Simulation summary

Crystal & Space group & Case & Theory & Remark & Result \\
\hline
AgInZr$_2$ & Cmmm & - & revTPSS & - & electronic density of states near the Fermi level (within about 0.2 eV) 0.892 states/eV per atom; mean Fermi speed 4.376 10⁵ m/s \\
defect chalcopyrite Al$_2$CdTe$_4$ & - & nitrogen atom occupying a tellurium lattice site & HSE06 & further charges may be stable & (0/-) charge transition level above the VBM 0.32 eV; (0/-) charge transition level below the CBM 2.25 eV \\
Be$_2$CdSe$_3$ & Cmc2$_1$ & - & r2SCAN+rVV10 & - & formation energy ΔE$_{cp}$ relative to the most competing phases 19 meV/atom \\
LaO$_6$TaTi & Pna2$_1$ & - & r2SCAN & - & computed E$_g$ (direct) 3.45 eV; computed energy gap including spin-orbit interaction 3.45 eV \\
La$_5$Sc$_4$ & I4/mmm & - & r2SCAN & - & stiffness coefficient c$_{11}$ 63.4 GPa; stiffness coefficient c$_{12}$ 4.6 GPa; stiffness coefficient c$_{13}$ 25.3 GPa; stiffness coefficient c$_{33}$ 51.1 GPa; stiffness coefficient c$_{44}$ 27.0 GPa; stiffness coefficient c$_{66}$ 9.8 GPa \\
La2Pd12P7 & P-3 & - & r2SCAN & - & hyperbolic bandwidth 0.00 eV; absorptive part ε$_2$ of the interband dielectric function averaged from 800 to 2500 nm 35 \\
LaN$_2$P & C2/c & - & r2SCAN & - & electron occupation of the 2p subshell per nitrogen atom 4.0; N 2p-band center vs. VBM (occupied states) -2.88 eV \\
Si$_{77}$H$_{23}$ glass (at.%, 2.113 g/cm3) & - & - & r2SCAN+rVV10 & a learned potential made the glass; this method failed its lab check; its conductivities tend to be low & AF thermal conductivity at 600 K 0.628 W m-1 K-1 \\
CaCl$_6$K$_4$ & R-3c & - & r2SCAN+rVV10 & - & d$_{NN}$(Ca–Cl) 2.70 Å; d$_{NN}$(K–Cl) 3.08 Å \\
CsHf$_2$O$_{12}$P$_3$ & R-3c & - & r2SCAN & - & bulk modulus K 119 GPa \\
Sc2IrCuAl4 & Amm2 & - & r2SCAN & - & stiffness coefficient c$_{44}$ 59.0 GPa; stiffness coefficient c$_{55}$ 76.8 GPa; stiffness coefficient c$_{66}$ 108 GPa \\
Au$_6$Bi$_2$Sr & Immm & - & r2SCAN & - & V$_{zz}$(Sr) 4.64 ×10²¹ V/m²; asymmetry parameter η of the Sr EFG tensor 0.94; absolute value of eQV_zz/h at the strontium nucleus 34.2 MHz; highest NQR transition frequency for Sr 5.27 MHz; V$_{zz}$(Bi) 39.2 ×10²¹ V/m²; asymmetry parameter η of the Bi EFG tensor 0.75 \\
(102) eta′-Cu$_6$Sn$_5$ surface & - & Sn termination above Cu$_6$Sn$_3$ & r2SCAN & - & WF 4.5 eV \\
VMo2S4 & C2/m & - & r2SCAN & - & stiffness coefficient c$_{11}$ 171 GPa; stiffness coefficient c$_{12}$ 44.9 GPa; stiffness coefficient c$_{13}$ 57.6 GPa; stiffness coefficient c$_{22}$ 172 GPa; stiffness coefficient c$_{23}$ 60.4 GPa; stiffness coefficient c$_{33}$ 226 GPa \\
AcRu$_2$U & R-3m & - & r2SCAN & - & V$_{zz}$(Ac) -4.54 ×10²¹ V/m²; asymmetry parameter η of the Ac EFG tensor 0.00; V$_{zz}$(Ru) -7.75 ×10²¹ V/m²; asymmetry parameter η of the Ru EFG tensor 0.00; absolute value of eQV_zz/h at the ruthenium nucleus 86.2 MHz; highest NQR transition frequency for Ru 25.8 MHz \\
WC-type vanadium carbide & - & - & HSE06 & - & transverse sound velocity v$_t$ of the polycrystalline aggregate 5.590 km/s; elastic-constant Debye temperature T$_D$ 886.4 K \\